Sr2Ca2Pd15 (space group R-3m, rhombohedral) / r2SCAN / nearest-neighbour spacing d(Pd–Pd) 2.67 Å / minimum calcium–palladium bond distance d_min 2.81 Å / minimum strontium–palladium bond distance d_min 3.22 Å
La2MnIr3 (space group R-3m), (0001) surface, ending in half a plane of Mn over La / r2SCAN / local moment on the manganese atoms nearest the surface 3.98 μB